PtRuO4 (I4_1md, #109)
functional: DFT (r2SCAN)
conventional cell volume (24 atoms): 257.0 Å³

Na3O(NO2) (Amm2, #38)
functional: DFT (r2SCAN)
cell volume (Z = 2): 185.5 Å³
volume per atom: 13.25 Å³

Ba3ThSe7 (Imm2)
functional: hybrid DFT (HSE06)
unit cell volume: 702.9 Å³
number of atoms in the cell: 22

La2Co2O5 (Pbam, #55)
functional: MACE-MPA-0 (machine-learned potential)
remark: doubtful: it relaxed to a cell whose proportions differ from the given one's by over 8%
cell volume (18 atoms): 237.9 Å³

NpP2 (I4mm, #107)
functional: DFT (r2SCAN)
volume of the unit cell: 478.1 Å³
number of atoms in the cell: 24
volume per atom: 19.92 Å³

Ba2SrV2O8 (R3m, #160)
functional: DFT (r2SCAN)
cell volume V (hexagonal axes): 594.8 Å³
number of formula units Z: 3

VPt2Se4Te2 (P-3m1)
functional: PBE+D3(BJ)
unit cell volume (Z = 1): 194.5 Å³

SrPdSiGe2 (Fmm2, #42)
functional: WC
unit cell volume (Z = 4): 392.5 Å³